Simulation summary

MgK2Cl4 in #139; hybrid DFT (HSE06); electronic permittivity: 2.45; refractive index: 1.57; birefringence: 0.008; reflectance below the gap: 0.049; electronic polarisability: 14.5 Å³ per formula unit
Li5Rb2B7O14 in #40; hybrid DFT (HSE06); electronic permittivity: 2.40; refractive index: 1.55; birefringence: 0.023; reflectance below the gap: 0.046; electronic polarisability: 23.2 Å³ per formula unit
hexagonal perovskite WCr2Ba3O9; hybrid DFT (HSE06); electronic permittivity: 4.76; refractive index: 2.18; birefringence: 0.059; reflectance below the gap: 0.138; electronic polarisability: 26.3 Å³ per formula unit
Zr2CoNaF11 in #12; hybrid DFT (HSE06); electronic permittivity: 2.15; refractive index: 1.47; birefringence: 0.012; reflectance below the gap: 0.036; electronic polarisability: 14.2 Å³ per formula unit
HfAg2F6 in #189; hybrid DFT (HSE06); electronic permittivity: 2.81; refractive index: 1.68; birefringence: 0.007; reflectance below the gap: 0.064; electronic polarisability: 10.0 Å³ per formula unit
MnTiS3O12 in #161; r2SCAN+U and HSE06; electronic permittivity: 2.94; ionic permittivity: 9.42; refractive index: 1.71; birefringence: 0.032; reflectance below the gap: 0.069; electronic polarisability: 22.1 Å³ per formula unit
ThSe3 in #11; hybrid DFT (HSE06); electronic permittivity: 6.21; refractive index: 2.49; birefringence: 0.389; reflectance below the gap: 0.183; electronic polarisability: 17.6 Å³ per formula unit
Au3Tb3Sb4 in #220; DFT (r2SCAN); electronic permittivity: 22.8; ionic permittivity: 7.55; refractive index: 4.78; birefringence: 0.000; reflectance below the gap: 0.428; electronic polarisability: 51.0 Å³ per formula unit
BaPdTe in I41md; r2SCAN and r2SCAN+rVV10; electronic permittivity: 10.7; ionic permittivity: 5.94; refractive index: 3.27; birefringence: 0.363; reflectance below the gap: 0.283; electronic polarisability: 15.9 Å³ per formula unit
ScAsS3 in #62; r2SCAN and r2SCAN+rVV10; electronic permittivity: 7.58; ionic permittivity: 8.49; refractive index: 2.75; birefringence: 0.441; reflectance below the gap: 0.218; electronic polarisability: 18.2 Å³ per formula unit
InBi3O6 in #148; hybrid DFT (HSE06); electronic permittivity: 4.96; refractive index: 2.23; birefringence: 0.084; reflectance below the gap: 0.145; electronic polarisability: 22.5 Å³ per formula unit
AuLaBaTe2Se in #63; hybrid DFT (HSE06); electronic permittivity: 7.93; refractive index: 2.82; birefringence: 0.081; reflectance below the gap: 0.227; electronic polarisability: 31.4 Å³ per formula unit